DFT results

BaLa2BeO5 in P21/c | DFT (r2SCAN) | highest polar longitudinal frequency 814 cm-1
YScAs in P4/nmm | DFT (r2SCAN) | shear modulus 58.3 GPa | Young's modulus 142 GPa | Poisson ratio 0.22 | density 5.19 g/cm³ | hydrostatic bulk modulus 82.9 GPa | universal anisotropy index 0.14
CoCu<sub>3</sub>Al(110) in I4mm, tetragonal, slab thickness = 5.6 Å | hybrid DFT (HSE06) | density of states within about 0.2 eV of the Fermi level 0.315 states/eV per atom | spin polarisation near the Fermi level -13.35 %
CdTeO<sub>2</sub>F<sub>2</sub>(011) in Cmcm, orthorhombic | DFT (r2SCAN) | surface energy 0.5 J/m2
AgCu<sub>4</sub>F<sub>7</sub> in Imm2, orthorhombic | r2SCAN+U | net moment 0.0 μB/atom
MoNi<sub>4</sub>Pt<sub>3</sub> in Immm, orthorhombic | DFT (r2SCAN) | states at the Fermi level 1.26 per eV per atom
Mg<sub>3</sub>NF<sub>3</sub> in Pm-3m, cubic | DFT (r2SCAN) | highest mode slope 7.8 cm-1/GPa | highest mode Gruneisen parameter 1.57 | least Gruneisen parameter of modes from 50 cm-1 -0.05 | bulk modulus 119 GPa
I41/amd Mo2N(001) on Pnnm OsAs2(101) | r2SCAN+rVV10 | shortest distance across 2.49 Å | interface dipole -1.17 eV
La<sub>3</sub>IrAl<sub>3</sub>Sn<sub>2</sub> in P-62m, hexagonal | DFT (r2SCAN) | plasma frequency 2.58 eV | rms Fermi velocity 4.82 ×10⁵ m/s | resistivity times mean free path 36.3 ×10⁻¹⁶ Ω m² | lowest plasma frequency 2.40 eV | highest plasma frequency 2.89 eV | resistivity times mean free path along best axis 26.1 ×10⁻¹⁶ Ω m²
C5H11NO in P21/c | r2SCAN+rVV10 | mean Bader basin volume (C) 8.0 Å³ | mean Bader basin volume (H) 6.2 Å³ | mean Bader basin volume (O) 16.2 Å³ | mean Bader basin volume (N) 17.1 Å³
LaCu<sub>2</sub>SbAs in P4/nmm, tetragonal | DFT (r2SCAN) | mean Bader charge (La) 1.61 e | mean Bader charge (Cu) -0.04 e | mean Bader charge (Sb) -0.77 e | mean Bader charge (As) -0.75 e
Ni7O8 in Fm-3m | r2SCANh | band gap by r2SCANh 2.04 eV | excess of the least direct gap over the band gap by r2SCANh 0.24 eV